DFT results

MgIrAgIn (P42/mmc) by DFT (PBEsol) (remark: doubtful) => energy difference ΔE with respect to the F-43m ordered configuration 9.212 meV per atom